MACE-MPA-0 (machine-learned potential) gives Al3 Co2 Ta1 (P4/mmm) a cell volume of 79.37 Å³ and a number of atoms in the cell of 6.

r2SCAN+U predicts that CuFeF4 (Pc) has a unit cell volume (12 atoms) of 140.5 Å³ and a volume per atom of 11.71 Å³.

GGA-PBEsol gives O9 Pb3 Sn1 Ti2 (Pmm2) a cell volume (Z = 1) of 194.4 Å³.

GGA-PBEsol gives Co3 Mn1 Pd1 (Imm2) (remark: doubtful) a unit cell volume (10 atoms) of 112.3 Å³.

HSE gives Al1 Ge7 O32 Zr8 (I-4) a unit-cell volume of 997.4 Å³ and a number of atoms in the cell of 96.

PET-OMat-S (machine-learned potential) predicts that Cd1 Mn1 O2 (C2/m) (remark: doubtful) has a conventional cell volume (Z = 2) of 100.5 Å³.

PET-OMAD-S (machine-learned potential) gives In2Ga3AlP6 (Cm) a unit-cell volume of 524.2 Å³ and a number of formula units Z of 2.

PET-MAD-S 1.6 (machine-learned potential) gives ordered Hg0.2Zn0.8Te0.8S0.2 (I-4) a volume of the unit cell of 552.1 Å³ and a number of atoms in the cell of 20.

GGA-PBEsol gives ordered Mg0.125Cd0.875S0.625Se0.375 (P3m1) a unit cell volume of 413.2 Å³, a number of atoms in the cell of 16 and a volume per atom of 25.83 Å³.

r²SCAN predicts that alpha-cristobalite-like CO2 (P41212) has a unit cell volume of 89.90 Å³, a number of formula units Z of 4 and a volume per atom of 7.492 Å³.

SevenNet-0 (machine-learned potential) gives Nb1 O6 Pb2 Sn1 (Pmm2) a volume of the conventional unit cell of 164.7 Å³ and a number of atoms in the cell of 10.

GGA-PBE predicts that ScAuSi (P-62m) has a conventional cell volume of 158.6 Å³ and a number of atoms in the cell of 9.